Simulation summary

According to r²SCAN, CdAl₄As₄S (R3m) has a S_vib(50 K) of 30 J/(mol K), a S_vib(100 K) of 90 J/(mol K), a S_vib(200 K) of 201 J/(mol K), a S_vib(298 K) of 285 J/(mol K), a S_vib(600 K) of 448 J/(mol K) and a S_vib(1000 K) of 573 J/(mol K). According to r²SCAN, La₂Ir₂In (C2/c) has an energy above the convex hull of 0.0 meV atom⁻¹, an E_coh of 5.69 eV/atom, a DOS at the Fermi level of 0.58 per eV per atom, a bare electronic specific heat coefficient γ of 6.90 mJ/(mol K²), a density of 10.82 g/cm³ and a ΔEf with SOC of -0.775 eV/atom. According to r²SCAN, Nb₂MnNi₉ (P4/mmm) has an energy above the convex hull of 36 meV atom⁻¹, an E_coh of 5.05 eV/atom, a DOS at the Fermi level of 0.26 per eV per atom, a bare electronic specific heat coefficient γ of 7.3 mJ/(mol K²) and a density of 9.01 g/cm³. At the r²SCAN level, HfPdCuIn (F4̄3m) shows an energy above the convex hull of 0.0 meV atom⁻¹, an E_coh of 4.67 eV/atom, a DOS at the Fermi level of 0.36 per eV per atom, a bare electronic specific heat coefficient γ of 3.40 mJ/(mol K²), a density of 11.43 g/cm³ and a ΔEf with SOC of -0.481 eV/atom.